Calculated properties

Calculations on the BaAg2HfSe4(001) surface (No. 23) (8.5 Å film) with DFT-HSE06 yield a surface ionization potential of 5.92 eV.
With DFT-HSE06, we obtain for the SrHN(001) surface (No. 63) (13.6 Å film) a surface ionization potential of 3.23 eV.
With DFT-HSE06, we obtain for the Na2W2O7(010) surface (No. 36) (outermost layer Na, subsurface O, from the bulk band edges) a surface ionization potential of 7.48 eV.
Calculations on the AsPO4(100) surface (No. 62) (outermost layer O (out of PO), subsurface P (out of PO) and 2 O, from the bulk band edges) with DFT-HSE06 yield a surface ionization potential of 10.37 eV.
With DFT-HSE06, we obtain for the Sr2VO(PO4)2(10-1) surface (No. 9) (outermost layer 2 O, subsurface 2 O and Sr2VOP2, from the bulk band edges) a surface ionization potential of 6.84 eV.
With DFT-HSE06, we obtain for the (001) surface of C4H8K2N4NiO10 (P21/c) (ending in H (out of H2ON) over HO, half a plane of O, half a plane of O, N, K, HON (out of H2ON) and C, from the bulk band edges) a surface ionization potential of 5.95 eV.
Calculations on the Sr2Cu3O4Cl2(001) surface (No. 139) (outermost layer a half layer of Cl, subsurface Sr, from the bulk band edges) with DFT-HSE06 yield a surface ionization potential of 5.96 eV.
With DFT-r2SCAN, we obtain for the MgTa2S4(010) surface (No. 44) (outermost layer a half layer of Mg, subsurface 2 S, from the bulk band edges) a surface ionization potential of 3.94 eV.
Calculations on the (010) surface of AgHfF5 (Immm) (ending in F over AgHfF3, from the bulk band edges) with DFT-HSE06 yield a surface ionization potential of 8.47 eV.
Calculations on the BaBi2Se4(001) surface (No. 63) (outermost layer BaSe, subsurface Se, from the bulk band edges) with r2SCAN+rVV10 yield a surface ionization potential of 4.69 eV.
With DFT-HSE06, we obtain for the (001) surface of SrLuCuSe3 (Cmcm) (ending in half a plane of SrCuSe over Se, from the bulk band edges) a surface ionization potential of 5.24 eV.
Calculations on the Ba(ClO4)2·3H2O(10-12) surface (No. 176) (outermost layer O (out of OH2), subsurface OH (out of ClO3H), ClO2 (out of ClO3H), O, 2 O, 2 H (out of OH2) and Cl, from the bulk band edges) with DFT-r2SCAN yield a surface ionization potential of 8.49 eV.
Calculations on the BaAg6F12(10-11) surface (No. 166) (outermost layer Ag (out of AgF2), subsurface 2 F (out of AgF2) and 2 F, from the bulk band edges) with DFT-HSE06 yield a surface ionization potential of 7.49 eV.
With DFT-HSE06, we obtain for the Sr3CuIrO6(110) surface (No. 15) (outermost layer SrO, subsurface O, from the bulk band edges) a surface ionization potential of 4.11 eV.
Calculations on the pyrite-type ZnS2(110) surface (outermost layer S, subsurface Zn2S2, from the bulk band edges) with DFT-HSE06 yield a surface ionization potential of 5.88 eV.
With DFT-r2SCAN, we obtain for the KGe2N3(110) surface (No. 36) a surface ionization potential of 3.86 eV.
Calculations on the Fe2InO4(30-1) surface (No. 13) (outermost layer O (out of InO2), subsurface Fe, O (out of InO2), Fe, O, InO (out of InO2), O, Fe, O, InO (out of InO2) and O, from the bulk band edges) with DFT-HSE06 yield a surface ionization potential of 4.65 eV.
Calculations on the Cd2SnS2Se(11-20) surface (No. 156) (4.0 Å film) with DFT-r2SCAN yield a surface ionization potential of 5.78 eV.
With DFT-r2SCAN, we obtain for the ZnBe3O4(103) surface (No. 121) (outermost layer a half layer of O, subsurface Be, from the bulk band edges) a surface ionization potential of 7.19 eV.
With DFT-HSE06, we obtain for the ordered SnTe0.5Se1.5(20-1) surface (No. 6) (outermost layer Se, subsurface Te, from the bulk band edges) a surface ionization potential of 5.72 eV.
With r2SCAN+U+rVV10, we obtain for the Cs3CoBr5(110) surface (No. 140) (outermost layer a half layer of Cs2Br2, subsurface Cs, from the bulk band edges) a surface ionization potential of 6.09 eV.
With DFT-HSE06, we obtain for the brannerite-type ZnV2O6(20-1) surface (No. 12) (outermost layer O, subsurface V, from the bulk band edges) a surface ionization potential of 9.71 eV.
Calculations on the (001) surface of WOF3 (P212121) (ending in half a plane of F over W, from the bulk band edges) with DFT-HSE06 yield a surface ionization potential of 7.38 eV.
With DFT-HSE06, we obtain for the (31-1) surface of Sr2PdIrO6 (C2/m) (ending in O over O, O and Sr2PdIr, from the bulk band edges) a surface ionization potential of 6.22 eV.